barium calcium silver phosphide BaCaAg₂P₂ (#164) / r2SCAN (remark: without LO-TO splitting) / highest Γ-point phonon frequency 239 cm⁻¹
La₃Ir₂B₂N₃ (#139) / PBEsol / mean atomic volume 14.8 Å³ per atom
(101̄1) Na₂GeTeO₆ surface (#163), O termination above Na / r2SCAN / outward relaxation of surface O atoms relative to the slab center 0.39 Å
Hf2S3Se (P-3m1), sheet, 1 layer / HSE06+D3 / average nearest-neighbor distance ⟨dNN⟩ 2.556 Å / geometric thickness (center to center of the outermost atoms) 3.239 Å / a-axis lattice constant 7.298 Å
Ta-Nb-Fe-Al compound TaNb₂Fe₈Al (#156) / r2SCAN / volume magnetization μ0M 1.16 T / spin polarization P at the Fermi energy 28 %
CrSO₄·3H₂O (#9) / r2SCAN+U shifted to the HSE06 gap / long-wavelength limit of the optical refractive index n∞ 1.55 / electronic dielectric constant 2.40 / optical constant n at 589 nm 1.56 / birefringence in the long-wavelength limit 0.028 / birefringence at 589 nm 0.029 / νd 78
ditantalum pentoxide (#65), (010) plane strained biaxially by +2.4% / LDA / mean clamped-ion dielectric constant 5.759 / n_avg (long-wavelength limit, mean over directions) 2.400; vs experiment: unstrained Ta2O5 (phase not stated): electronic permittivity = 4.84 (refractive index squared), refractive index = 2.24 (single crystal, at 514.5 nm)
H4GeNI3 (R3) / r2SCAN+D3(BJ) (remark: doubtful: it relaxed to a cell whose proportions differ from the given one's by over 8%) / mean atomic volume 23.2 Å³ per atom
Rb₅NaO₂Te (#123) / SevenNet-l3i5 (machine-learned potential) / lowest zone-centre optic mode frequency (negative when imaginary) 40.15 cm⁻¹
zinc monoxide, Li-on-Zn substitution (LiZn), Δμ at the growth limit of lowest defect ΔHf / r2SCAN with HSE06 band edges (remark: further charges may be stable) / formation energy for EF in the middle of the band gap 0.76 eV
Ba4SeS3 (Cmmm), S vacancy, site 4e at 0.25 0.25 0, in the growth that favours it most / r2SCAN+rVV10 with HSE06 band edges (remark: further charges may be stable) / formation energy for EF in the middle of the band gap -1.31 eV
calcium platinum hydride CaPtH₆ (#166) / r2SCAN shifted to the HSE06 gap / energy at which direct absorption first reaches 1 per micrometre 4.45 eV / calculated onset–gap separation (E_onset − E_gap) 1.26 eV / energy at which direct absorption first reaches 10 per micrometre 4.47 eV / direct absorption coefficient at 589 nm 0.00 per μm / η_max of an ideal 0.5 μm thick solar cell (direct transitions only) 0.0 %